Simulation summary

DFT (PBEsol) gives orthorhombic ZnSiN$_2$ (Pna2$_1$) a unit cell volume of 164.8 Å³ and a number of formula units Z of 4.
r2SCAN+rVV10 predicts that SnPt$_2$H$_2$ (I4/mmm) has a unit cell volume of 119.6 Å³ and a number of formula units Z of 2.
revPBE+D3(BJ) predicts that β-NaFeO2-type ZnGeN$_2$ has a unit cell volume of 184.7 Å³, a number of formula units Z of 4 and a volume per atom of 11.54 Å³.
DFT (PBEsol) predicts that CrZr$_3$Se$_6$ (R$\bar{3}$) has a unit cell volume (hexagonal axes, Z = 3) of 633.3 Å³.
MACE-MPA-0+D3(BJ) (machine-learned potential) gives GaInSSe (P3m1) a unit cell volume of 207.3 Å³ and a number of formula units Z of 2.
rev-vdW-DF2 gives TiVCN (R3m) a unit cell volume (hexagonal axes, 12 atoms) of 111.1 Å³.
r2SCAN+rVV10 gives Cs2CrPS5 (P21) a unit cell volume of 537.8 Å³, a number of atoms in the cell of 18 and a volume per atom of 29.88 Å³.
WC predicts that Mn$_2$Mg$_2$SeTe$_3$ (P3m1) (remark: not the ground state) has a unit cell volume of 190.9 Å³, a number of formula units Z of 1 and a volume per atom of 23.86 Å³.
DFT (PBE) predicts that open-framework Si (Si24) (Cmcm) has a unit cell volume of 527.5 Å³ and a number of atoms in the cell of 24.
BEEF-vdW gives Zn$_3$Hg$_4$Se$_2$Te$_5$ (R3m) a unit cell volume (hexagonal axes) of 1382 Å³ and a number of formula units Z of 3.
HSE06 hybrid DFT predicts that TiSnO4 (P-421m) has a unit cell volume of 133.9 Å³ and a number of formula units Z of 2.
DFT (PBEsol) predicts that Au$_2$CeP$_2$ (I4/mmm) has a unit cell volume (10 atoms) of 183.6 Å³.
r2SCAN meta-GGA predicts that InAl2P3 (Cc) has a unit cell volume (24 atoms) of 530.4 Å³.
r2SCAN meta-GGA gives GaCdCuS$_3$ (Cm) a unit cell volume of 247.9 Å³ and a number of formula units Z of 2.
DFT-LDA predicts that A15 PtMo$_3$ has a unit cell volume of 120.3 Å³ and a number of atoms in the cell of 8.
SG4 predicts that AlMo$_3$ (Immm) has a unit cell volume (Z = 2) of 121.1 Å³.